Computed values

Ti-Nb compound TiNb8 [I4/mmm]; r2SCAN meta-GGA; lattice constant a 9.890 Å; lattice constant c 3.297 Å
yttrium aluminum germanide (YAl2Ge2) [P-3m1]; r2SCAN meta-GGA; width of hyperbolic range 0.51 eV; mean interband ε2 from 800 to 2500 nm 16
amorphous La90Al10 oxynitride with 20% N; r2SCAN+rVV10 (remark: a learned potential made the glass); density 6.003 g/cm³; Young's modulus 75.098 GPa; mean coordination of the cations 5.740; mean bond length 2.419 Å; formation energy -3.121 eV/atom
Cd4Te3Se [P-43m], Te vacancy, in the growth that favours it most; r2SCAN+rVV10 with HSE06 band edges (remark: further charges may be stable); formation energy with Fermi level in mid gap 1.59 eV
zinc chromium vanadium oxide (ZnCr2VO6) [P1]; r2SCAN+U shifted to the HSE06 gap; theoretical onset above band gap 0.18 eV; onset of direct absorption at 10 per μm 3.42 eV; direct absorption at 589 nm 0.00 per μm; efficiency of an ideal solar cell 0.5 μm thick by direct absorption 8.9 %
ordered HfTaIn0.5Ga0.5 [P2/c], (2,2) superlattice; r2SCAN meta-GGA; volume 19.2 Å³/atom
Y6InSi2Te3 [C2/m]; r2SCAN+rVV10; states at the Fermi level 0.33 per eV per atom
W3PdB3 [Cmcm]; r2SCAN meta-GGA; field gradient Vzz (Pd) -3.85 ×10²¹ V/m²; field gradient's asymmetry (Pd) 0.65; quadrupole coupling size (Pd) 61.4 MHz; highest NQR line (Pd) 17.2 MHz